DFT results

r2SCAN+U+rVV10 predicts that MnF5 [Pnma] has an energy above the convex hull of 74 meV/atom and a density ρ of 3.21 g cm⁻³.
r2SCAN+rVV10 gives TlAg<sub>2</sub>ICl<sub>2</sub> [P2<sub>1</sub>/m] an energy above the convex hull of 26 meV/atom, an E<sub>coh</sub> per atom of 2.83 eV/atom, a density ρ of 6.14 g cm⁻³ and a formation energy with SOC of -0.663 eV/atom.